First-principles data

Compound; Functional; Remark; Electron barrier from the first layer into the second [eV]
Ge/In₀.₂₅Al₀.₃₁₂₅Ga₀.₄₃₇₅As interface, coherently strained to (110)-oriented GaAs; HSE06 with spin–orbit coupling; this method failed a lab check: barrier for electrons; 0.116